At the DFT (r2SCAN) level, monoclinic CaPtP6 [C2/m, monoclinic] shows a cell volume of 333.3 Å³, a number of formula units Z of 2 and a volume per atom of 20.83 Å³. At the PET-OMAD-S (machine-learned potential) level, In3Se [R-3m] shows a unit cell volume (hexagonal axes, Z = 3) of 311.4 Å³. According to DFT (PBEsol), trigonal Al5GaN6 [P31m, trigonal] has a conventional cell volume (12 atoms) of 127.3 Å³. According to PET-OMAD-S (machine-learned potential), cubic LaScZn2 [Fm-3m, cubic] has a volume of the unit cell (Z = 4) of 347.8 Å³ and a volume per atom of 21.74 Å³. According to DFT (PBEsol), Cd2HgSeTe2 [I-4m2] has a cell volume V (12 atoms) of 387.3 Å³. At the PBE+U level, rhombohedral Co2Mn3FeO8 [R-3m, rhombohedral] shows a unit cell volume (hexagonal axes) of 464.5 Å³ and a number of formula units Z of 3. At the DFT (r2SCAN) level, cubic Zr3Ga [Pm-3n, cubic] shows a volume of the unit cell (8 atoms) of 166.4 Å³. At the r2SCAN+D3(BJ) level, HfZr2TiTe8 [P2/m] shows a volume of the conventional unit cell of 357.7 Å³ and a number of formula units Z of 1. At the DFT (r2SCAN) level, cubic Ir7In [Fm-3m, cubic] shows a unit cell volume of 474.5 Å³ and a number of formula units Z of 4. At the DFT (PBEsol) level, CrB-type niobium monoboride shows a cell volume V (Z = 4) of 89.78 Å³ and a volume per atom of 11.22 Å³. At the DFT (PBEsol) level, monoclinic HfTi2Nb3 [C2/m, monoclinic] shows a volume of the conventional unit cell (Z = 4) of 429.6 Å³ and a volume per atom of 17.90 Å³. At the EAM (force field) level, W5Cu [Cmmm] shows a unit cell volume (Z = 2) of 186.6 Å³. At the DFT (r2SCAN) level, orthorhombic K3PdO2 [Pnnm, orthorhombic] shows a conventional cell volume (12 atoms) of 266.2 Å³. According to DFT (PBE), rhombohedral Hf3N2 [R3m, rhombohedral] has a unit cell volume (hexagonal axes) of 209.8 Å³ and a number of atoms in the cell of 15. According to PBE0, rhombohedral Li2BeOF2 [R3m, rhombohedral] has a unit cell volume (hexagonal axes) of 540.0 Å³ and a number of formula units Z of 12. According to DFT (r2SCAN), monoclinic Ca7Ge3N2 [C2/m, monoclinic] has a volume of the conventional unit cell (48 atoms) of 1073 Å³ and a volume per atom of 22.36 Å³.